| compound | symmetry | functional | maximum atomic magnetic moment μ$_{max}$ [μ_B] | volume magnetization μ$_{0M}$ [T] | energy of the lowest non-ferromagnetic order relative to the ferromagnetic state [meV per magnetic atom] |
|---|---|---|---|---|---|
| AgF$_4$ | Fdd2 | r2SCAN meta-GGA | 0.32 | 0.00 | -11 |